DFT results

PET-OMat-S (machine-learned potential) predicts that TiTa3Co7Cu [P3m1] has a cell volume V (Z = 1) of 152.3 Å³. r2SCAN meta-GGA gives Ta4CoGe [P4/mcc] a cell volume V of 193.8 Å³ and a number of atoms in the cell of 12. r2SCAN meta-GGA gives Ta3NiH [P42/mmc] a cell volume V (10 atoms) of 136.7 Å³. r2SCAN+U+rVV10 predicts that cobalt dioxide [P-31m] has a cell volume V of 198.7 Å³ and a number of atoms in the cell of 12.